Simulation summary

Within HSE06 + spin-orbit coupling, n-type carriers in monoclinic Cs2SiSe4 (space group C2/m) is found to have a Seebeck coefficient at 900 K (doping 1e+18 per cm³) of -692 μV/K, a Seebeck coefficient at 900 K (doping 1e+19 per cm³) of -494 μV/K, a Seebeck coefficient at 900 K (doping 1e+20 per cm³) of -295 μV/K and a Seebeck coefficient at 900 K (doping 1e+21 per cm³) of -97 μV/K. rhombohedral ordered Ba0.5Ca0.5S (space group R-3m) (+1.6% biaxial strain in the (0001) plane, other dimensions held) was studied in DFT-PBEsol, where its lowest optical phonon at the zone centre (negative if imaginary) equals 101.9 cm⁻¹. A (110)-oriented surface of cubic SrGeF6 (space group Fm-3m) (5.9 Å film) was studied in r2SCAN+SOC, where its surface energy equals 0.52 J/m². Within DFT (r2SCAN), orthorhombic PbCO3 (space group Pmmn) (remark: doubtful) is found to have a hole mass (harmonic mean over directions) of 2.788 m_e. trigonal Sr3EuN2I2 (space group P3m1) was studied in r2SCAN+rVV10, where its nearest neighbours (Eu–N) equals 2.60 Å, its nearest neighbours (Sr–N) equals 2.63 Å, its nearest neighbours (Eu–I) equals 3.37 Å and its nearest neighbours (Sr–I) equals 3.41 Å. LaPdZn2Ga (space group Imm2) was studied in DFT (r2SCAN), where its resistivity times mean free path along worst axis equals 17.5 ×10⁻¹⁶ Ω m². Substitutional zirconium on the hafnium site in monoclinic HfMo2O8 (space group C2/c) (1 in 4) was studied in vdW-DF2 (remark: doubtful: it includes the strain energy of another functional's geometry), where its substitution energy equals 0.22 eV. orthorhombic CsNa2BSeS2 (space group Pmmn) was studied in hybrid DFT (HSE06), where its theoretical least direct gap equals 3.34 eV and its theoretical band gap with spin-orbit coupling equals 3.21 eV. orthorhombic MgIr2Si (space group Cmcm) was studied in DFT (r2SCAN), where its states at the Fermi level per eV per atom of its element (Ir 5d) equals 0.97 and its states at the Fermi level per eV per atom of its element (Si 3p) equals 0.22. Within DFT (r2SCAN), rhombohedral Mg3Rh3In (space group R-3m) is found to have a unscreened plasma energy of free electrons of 4.19 eV, a least unscreened plasma energy over polarisations of 3.95 eV, a lowest plasmon of 12.39 eV, a plasmonic quality −ε1/ε2 at 633 nm of 0.20, a sunlight absorbed by an opaque piece of 43 % and a daylight through a 10 nm film of 23 %. Within DFT (r2SCAN), LaGa4 (space group I4/mmm) is found to have a volume of 20.5 Å³ per atom. Within r2SCAN+U+rVV10 and HSE06, orthorhombic CoMoTeO6 (space group P2_12_12) is found to have a highest polar longitudinal frequency of 981 cm-1. Sr2ScP2 (space group Ibam) was studied in r2SCAN+rVV10, where its volume equals 27.3 Å³ per atom. orthorhombic NaCdSb (space group Pnma) was studied in r2SCAN+rVV10, where its highest phonon frequency equals 170 cm-1, its highest longitudinal phonon frequency at gamma equals 170 cm-1, its mean phonon frequency equals 105 cm-1, its Debye temperature of the mean phonon frequency equals 201 K, its widest phonon gap equals 0 cm-1 and its zero point energy equals 19.5 meV/atom. A (101)-oriented surface of scheelite-type NaReO4 (outermost layer Na, subsurface O) was studied in DFT (r2SCAN), where its theoretical gap at face equals 4.07 eV. Within DFT (r2SCAN), orthorhombic Cs2KNaOI2 (space group Immm) (-1.2% biaxial strain in the (001) plane) is found to have a longest distance from O to its first shell of neighbours of 2.393 Å and a strain normal to the (001) plane of 0.452 %. Ba2ScPd7P3 (space group I-4m2) was studied in DFT (r2SCAN), where its mean Bader charge (Ba) equals 1.28 e, its mean Bader charge (Sc) equals 1.68 e, its mean Bader charge (Pd) equals -0.39 e and its mean Bader charge (P) equals -0.51 e. Within SevenNet-0 (machine-learned potential), rhombohedral NaRhF6 (space group R-3) (-2.4% biaxial strain in the (0001) plane, other dimensions held) (remark: doubtful: it relaxed to a cell whose proportions differ from the given one's by over 8%) is found to have a lowest optical phonon at the zone centre (negative if imaginary) of 51.12 cm⁻¹. tetragonal Ti2PtIn (space group P4/mmm) was studied in DFT (r2SCAN), where its reflectance (450 nm) equals 47 %, its reflectance (550 nm) equals 48 %, its reflectance (633 nm) equals 50 % and its reflectance (650 nm) equals 51 %. Within DFT (r2SCAN), monoclinic RbSmP4O12 (space group C2/c) is found to have a field gradient Vzz (Rb) of -2.97 ×10²¹ V/m², a field gradient's asymmetry (Rb) of 0.70, a quadrupole coupling size (Rb) of 9.58 MHz and a highest NQR line (Rb) of 5.17 MHz. Within r2SCAN+rVV10, monoclinic BiIn2AlS6 (space group C2/c) is found to have an electron effective mass of 0.53 electron masses. DyNiSn (space group P-62m) was studied in DFT (r2SCAN), where its width of hyperbolic range equals 0.00 eV and its mean interband ε2 from 800 to 2500 nm equals 25. Within r2SCAN+rVV10, MoTeS (space group R3m) is found to have a field gradient Vzz (Mo) of -5.88 ×10²¹ V/m², a field gradient's asymmetry (Mo) of 0.00, a quadrupole coupling size (Mo) of 3.13 MHz, a highest NQR line (Mo) of 0.938 MHz, a field gradient Vzz (Te) of -22.0 ×10²¹ V/m² and a field gradient's asymmetry (Te) of 0.00. Within r2SCAN+rVV10, monoclinic KScP2Se7 (space group C2) is found to have a mean Bader basin volume (K) of 23.1 Å³, a mean Bader basin volume (Sc) of 10.9 Å³, a mean Bader basin volume (P) of 14.9 Å³ and a mean Bader basin volume (Se) of 34.7 Å³.